Task: estimate the r2SCAN+rVV10 result for ScGeTe4 (space group Cmc21).
Answer: conventional cell volume (Z = 4) 713.5 Å³ and volume per atom 29.73 Å³